Computed values

DFT-r2SCAN gives Sr2SbO2Se2 (C2/m) a unit-cell volume (14 atoms) of 309.7 Å³ and a volume per atom of 22.12 Å³.

MACE-MPA-0 (machine-learned potential) gives the potassium gold copper phosphide K4AuCuP2 (C2/m) a cell volume V (Z = 2) of 433.9 Å³.

r2SCAN+rVV10 gives PbYInBr6 (P-31c) a conventional cell volume of 658.1 Å³ and a number of formula units Z of 2.

SevenNet-l3i5+D3(BJ) (machine-learned potential) predicts that the gallium bismuth oxide GaBiO4 (P3121) has a unit cell volume (18 atoms) of 271.8 Å³.

DFT-PBE predicts that TiSiC2 (R3m) has a unit cell volume (hexagonal axes, 12 atoms) of 142.4 Å³.

DFT-r2SCAN gives In6BiSb2Te2Se (C2/m) a unit cell volume (24 atoms) of 687.4 Å³.

DFT-PBEsol gives SnGe2S6 (Fdd2) a cell volume of 2070 Å³, a number of formula units Z of 8 and a volume per atom of 28.75 Å³.

DFT-r2SCAN gives the Ta-V-Ru compound Ta2VRu (Fm-3m) a cell volume (16 atoms) of 249.3 Å³ and a volume per atom of 15.58 Å³.

DFT (LDA) predicts that InGaPSb (P3m1) has a cell volume of 105.1 Å³, a number of atoms in the cell of 4 and a volume per atom of 26.28 Å³.

DFT-r2SCAN gives In2W2O7 (P21/c) a unit-cell volume (Z = 2) of 338.4 Å³.

PBE+U predicts that Li5Fe2Ni3O10 (P-1) has a conventional cell volume (20 atoms) of 179.2 Å³ and a volume per atom of 8.960 Å³.

SevenNet-l3i5 (machine-learned potential) predicts that the cadmium hafnium tin oxide Cd4HfSnO8 (P2/m) has a volume of the unit cell (14 atoms) of 186.5 Å³ and a volume per atom of 13.32 Å³.

r2SCAN+rVV10 gives the rubidium sodium yttrium bromide Rb2NaYBr6 (Fm-3m) a unit-cell volume of 1381 Å³ and a number of formula units Z of 4.

DFT-r2SCAN gives Ta2O3F4 (P4/m) a unit cell volume (18 atoms) of 302.2 Å³.

DFT-r2SCAN predicts that the lithium barium lanthanum sulfide LiBaLaS3 (Pnma) has a unit-cell volume (Z = 4) of 583.2 Å³.

SevenNet-0+D3(BJ) (machine-learned potential) predicts that the strontium calcium molybdenum oxide Sr2CaMoO6 (C2/m) has a volume of the unit cell of 280.6 Å³ and a number of atoms in the cell of 20.